First-principles data

r²SCAN+U gives double perovskite Ca2CrSbO6 a calculated band gap of 2.27 eV.

Slack's formula on r²SCAN+rVV10's elastic constants predicts that KMgInSb2 in I-4m2 has a lattice thermal conductivity at 300 K from the Slack model of 0.8 W m⁻¹ K⁻¹.

PBEsol gives Sc4Se4S in I4/m a mean atomic volume of 20.7 A^3/atom.

r²SCAN+rVV10 gives Cs2PdBr4F2 in I4/mmm a ρ_calc of 4.49 g cm⁻³, an energy relative to the most stable decomposition products of 66 meV/atom and a cohesion energy of 3.05 eV atom⁻¹.

r2SCAN gives FeIr5 in P4/mmm a mean atomic volume of 13.9 A^3/atom.

PBE gives FeCoCuPb in F-43m an E_form of 0.39 eV atom⁻¹.

r²SCAN+rVV10 gives CsIn2As2 in I4/mmm a total magnetic moment per atom of 0.00 μB/atom.

PBEsol predicts that rock-salt SrTe in Fm-3m has a direction-averaged lattice contribution to the thermal conductivity at 300 K of 9.214 W m⁻¹ K⁻¹ and an average lattice thermal conductivity of the isotopically pure crystal at 300 K of 9.509 W m⁻¹ K⁻¹.

r2SCAN predicts that antifluorite K2Te (-1% (001) biaxial strain) has a calculated band gap of 2.60 eV.

r2SCAN predicts that MgMoO4·H2O in P-1 has a total magnetic moment per atom of 0.00 μB/atom.

r²SCAN+U+rVV10 predicts that Rb3CoCl5 in P2221 has a total magnetic moment per atom of 0.00 μB/atom.

PBEsol, for the best-conducting or the mean polarisation predicts that K2Pt2B in Fd-3m (wavelength: 633, thickness: 10) (remark: above a zero of ε1 at 0.61 eV that is too damped to count) has a lowest plasmon energy (best-conducting or mean polarization) of 8.55 eV.

PET-MAD-S 1.6 (machine-learned potential) gives rhombohedral BaTiO3 (uniaxial [0001] strain of +1.5%) a strain-induced change in total energy of 2.044 meV/atom and a uniaxial stress (tension positive) of 3.270 GPa.

PBE gives NbIr3B2 in P6/mmm a ρ_calc of 14.95 g cm⁻³, a cohesion energy of 7.18 eV atom⁻¹ and a density of states at the Fermi energy of 0.62 per eV per atom.

HSE06 predicts that BaAlGeH in Cc has a calculated band gap of 0.92 eV.

WC predicts that rock-salt NaF in Fm-3m (+0.5% (001) biaxial strain) has a strain-induced change in total energy of -0.055 meV/atom and a mean in-plane stress (negative in compression) of 0.550 GPa.